Simulation summary

Within GGA-PBEsol, trigonal Co5Pt2Cu (P3m1) is found to have a cell volume V of 95.93 Å³, a number of formula units Z of 1 and a volume per atom of 11.99 Å³.
Within r²SCAN, orthorhombic Hf3AlN2 (Immm) is found to have a cell volume V (12 atoms) of 177.9 Å³.
Within r2SCAN+rVV10, tetragonal Ba2AtBr3 (P-4m2) is found to have a cell volume V of 245.3 Å³ and a number of atoms in the cell of 6.
Within GGA-PBEsol, Hg4S3Se (Pm) is found to have a cell volume V (8 atoms) of 211.7 Å³.
orthorhombic NbMoS4 (Pmma) was studied in PBE+D3(BJ), where its cell volume V (12 atoms) equals 214.9 Å³.
Ru5Rh (C2/m) was studied in SevenNet-0 (machine-learned potential), where its cell volume V equals 336.8 Å³, its number of atoms in the cell equals 24 and its volume per atom equals 14.03 Å³.
face-centered cubic Pt was studied in GGA-PBE, where its cell volume V equals 62.58 Å³, its number of atoms in the cell equals 4 and its volume per atom equals 15.65 Å³.
Within r²SCAN, tetragonal Mn3GaGe4 (P-4n2) is found to have a cell volume V (32 atoms) of 491.2 Å³ and a volume per atom of 15.35 Å³.
tetragonal PbGe3 (I-42d) was studied in HSE, where its cell volume V equals 430.9 Å³, its number of atoms in the cell equals 16 and its volume per atom equals 26.93 Å³.
Within PET-OMAD-S (machine-learned potential), Nb2Pt (P4/nmm) is found to have a cell volume V (Z = 2) of 101.1 Å³ and a volume per atom of 16.85 Å³.
monoclinic ZrTa5Ru8Ga2 (P2/m) was studied in GGA-PBEsol, where its cell volume V equals 241.2 Å³ and its number of atoms in the cell equals 16.
hexagonal SrZnOSe (P63mc) was studied in r²SCAN, where its cell volume V (Z = 2) equals 165.3 Å³.
Within r²SCAN, rhombohedral Y4AgHg2In (R-3m) is found to have a cell volume V (hexagonal axes) of 609.3 Å³ and a number of atoms in the cell of 24.
rhombohedral NaZn4P3 (R-3m) was studied in r²SCAN, where its cell volume V (hexagonal axes) equals 442.6 Å³ and its number of atoms in the cell equals 24.
La2ZrS5 (Pnma) was studied in SCAN, where its cell volume V (32 atoms) equals 708.2 Å³.
Within GGA-PBEsol, orthorhombic TiRuW2N4 (Amm2) is found to have a cell volume V of 158.3 Å³, a number of formula units Z of 2 and a volume per atom of 9.892 Å³.
Within r2SCAN+U+rVV10, triclinic Tl2InVCl6 (P-1) is found to have a cell volume V of 276.2 Å³ and a number of formula units Z of 1.
orthorhombic Ag5Au3 (Pmm2) was studied in EAM (force field), where its cell volume V equals 135.3 Å³, its number of atoms in the cell equals 8 and its volume per atom equals 16.92 Å³.
Within r²SCAN, tetragonal BaAuSb (I41md) is found to have a cell volume V of 376.0 Å³ and a number of formula units Z of 4.
cubic Rb3RhH6 (Fm-3m) was studied in r²SCAN, where its cell volume V (Z = 4) equals 657.4 Å³.
KNa11 (P6/mmm) was studied in r²SCAN, where its cell volume V equals 487.3 Å³ and its number of atoms in the cell equals 12.
vacancy-ordered layered perovskite Cs3Bi2Br9 was studied in RPBE, where its cell volume V equals 667.8 Å³ and its number of formula units Z equals 1.
MAX-phase Ti2GeC was studied in SCAN, where its cell volume V (8 atoms) equals 105.3 Å³.
hexagonal NaHSe (P63mc) was studied in r²SCAN, where its cell volume V (6 atoms) equals 178.6 Å³.
Within HSE, tetragonal ordered In0.5Al0.5BAs2 (I-42m) is found to have a cell volume V (16 atoms) of 304.3 Å³ and a volume per atom of 19.02 Å³.
tetragonal Sr2BiAsO6 (I4/m) was studied in MACE-MPA-0+D3(BJ) (machine-learned potential), where its cell volume V equals 276.9 Å³, its number of formula units Z equals 2 and its volume per atom equals 13.84 Å³.
CaCoNiGe2 (I-4m2) was studied in LDA (remark: doubtful), where its cell volume V equals 153.7 Å³ and its number of atoms in the cell equals 10.
orthorhombic Li9SbAs2 (Immm) was studied in HSE, where its cell volume V equals 364.8 Å³ and its number of formula units Z equals 2.
Within HSE06+D3, monoclinic NO2 (P21/c) is found to have a cell volume V (12 atoms) of 158.9 Å³.
orthorhombic LuY3Cu4Ge2Si2 (Cmcm) was studied in r2SCAN+rVV10, where its cell volume V (Z = 4) equals 881.8 Å³.
wurtzite ZnS was studied in PET-OMAD-S+D3(BJ) (machine-learned potential), where its cell volume V equals 74.77 Å³ and its number of atoms in the cell equals 4.
tetragonal LaAcAl2O6 (P4/mmm) was studied in r²SCAN, where its cell volume V equals 111.9 Å³ and its number of formula units Z equals 1.